Computed values

formula, space group, theory, result
triclinic SnCdAgCuSSe3, No. 1, r2SCAN, volume of the unit cell (8 atoms) 202.3 Å³; volume per atom 25.29 Å³
monoclinic H4FeO2Cl2, No. 12, PBE, volume of the unit cell (Z = 2) 245.6 Å³